crystal & space group & system & method & result \\
\hline
cubic ReSTe & F-43m & temperature: 600, bands: hse06, carriers: holes, doping: 19 & AMSET without the carriers' screening of phonons (r²SCAN's bands fitted to HSE06's, with spin-orbit coupling) & Fröhlich scattering fraction for holes in the impurity-free crystal at 600 K 78 %; polar optical phonon scattering rate of holes in the pure crystal at 600 K 7.2 per ps; AMSET electrical conductivity at 600 K for a hole concentration of 10¹⁹ cm⁻³ 473 S/cm; Seebeck coefficient calculated with AMSET at 600 K and a hole concentration of 10¹⁹ cm⁻³ 340 μV/K \\
wurtzite ILi & - & - & AMSET without the carriers' screening of phonons (r²SCAN's bands fitted to HSE06's, with spin-orbit coupling) & Fröhlich scattering fraction for holes in the impurity-free crystal at 600 K 90 %; thermoelectric power factor (PF) anisotropy ratio, best/worst axis, with hole doping optimized for the best axis (AMSET, T = 600 K) 1.1; AMSET best-axis power factor S²σ at optimal hole doping at 600 K 4.6 μW/(cm K²); AMSET electrical conductivity at 600 K for a hole concentration of 10¹⁹ cm⁻³ 4 S/cm; AMSET-calculated mobility at 600 K for a hole concentration of 10¹⁹ cm⁻³ 3 cm2/V·s \\